First-principles data

When MgCu₂ Laves phase is calculated with r²SCAN, the average phonon frequency of the Mg atoms is 210 cm⁻¹ and the average phonon frequency of the Cu atoms is 160 cm⁻¹.

When monoclinic FeSbSe (P2₁/c) is calculated with r²SCAN, the average phonon frequency of the Fe atoms is 261 cm⁻¹, the average phonon frequency of the Sb atoms is 145 cm⁻¹ and the average phonon frequency of the Se atoms is 197 cm⁻¹.

We ran r2SCAN+U on tetragonal ZnNi₂F₆ (P4₂/mnm) and found that its average phonon frequency of the Zn atoms is 193 cm⁻¹, its average phonon frequency of the Ni atoms is 236 cm⁻¹ and its average phonon frequency of the F atoms is 309 cm⁻¹.

We ran r²SCAN on SrUO4 (R-3m) and found that its average phonon frequency of the Sr atoms is 154 cm⁻¹, its average phonon frequency of the U atoms is 153 cm⁻¹ and its average phonon frequency of the O atoms is 405 cm⁻¹.

We ran r²SCAN on pyrochlore Lu₂Ru₂O₇ and found that its average phonon frequency of the Lu atoms is 114 cm⁻¹, its average phonon frequency of the Ru atoms is 250 cm⁻¹ and its average phonon frequency of the O atoms is 445 cm⁻¹.

We ran r2SCAN+rVV10 on orthorhombic BaCaZnBi₂ (Cmc2₁) and found that its average phonon frequency of the Ba atoms is 76 cm⁻¹, its average phonon frequency of the Ca atoms is 162 cm⁻¹, its average phonon frequency of the Zn atoms is 113 cm⁻¹ and its average phonon frequency of the Bi atoms is 75 cm⁻¹.

When triclinic CoTe₆O₁₃ (P1̄) is calculated with r2SCAN+U, the average phonon frequency of the Co atoms is 183 cm⁻¹, the average phonon frequency of the Te atoms is 175 cm⁻¹ and the average phonon frequency of the O atoms is 404 cm⁻¹.

When orthorhombic NaGe₂N₃ (Cmc2₁) is calculated with r²SCAN, the average phonon frequency of the Na atoms is 213 cm⁻¹, the average phonon frequency of the Ge atoms is 282 cm⁻¹ and the average phonon frequency of the N atoms is 577 cm⁻¹.

We ran r2SCAN+U+rVV10 on rhombohedral chromic iodide (R3̄) and found that its average phonon frequency of the Cr atoms is 208 cm⁻¹ and its average phonon frequency of the I atoms is 89 cm⁻¹.

When trigonal BaGeTeO₆ (P3̄1c) is calculated with r²SCAN, the average phonon frequency of the Ba atoms is 96 cm⁻¹, the average phonon frequency of the Ge atoms is 278 cm⁻¹, the average phonon frequency of the Te atoms is 259 cm⁻¹ and the average phonon frequency of the O atoms is 473 cm⁻¹.

We ran r2SCAN+rVV10 on cubic thallous chloroplatinate (Fm3̄m) and found that its average phonon frequency of the Tl atoms is 38 cm⁻¹, its average phonon frequency of the Pt atoms is 155 cm⁻¹ and its average phonon frequency of the Cl atoms is 186 cm⁻¹.

We ran r²SCAN on tetragonal CuAlGeS₄ (I4̄) and found that its average phonon frequency of the Cu atoms is 117 cm⁻¹, its average phonon frequency of the Al atoms is 326 cm⁻¹, its average phonon frequency of the Ge atoms is 207 cm⁻¹ and its average phonon frequency of the S atoms is 267 cm⁻¹.